| compound | symmetry | method | lowest Γ-point optical phonon frequency (r2SCAN, negative if imaginary) [cm^-1] | highest Γ-point phonon frequency without LO-TO splitting (r2SCAN) [cm^-1] | lowest cell-doubling phonon frequency (r2SCAN, negative if imaginary) [cm^-1] | r2SCAN imaginary soft-mode frequency (most negative value, 0 if none) [cm^-1] | maximum phonon frequency (r2SCAN) [cm^-1] |
|---|---|---|---|---|---|---|---|
| ZrCuTlTe3 | Cmcm, #63 | r2SCAN, harmonic | 15 | 195 | -20 | -20 | 206 |
| Ca4Bi2O | I4/mmm | r2SCAN, harmonic | 54 | 316 | -19 | -20 | 402 |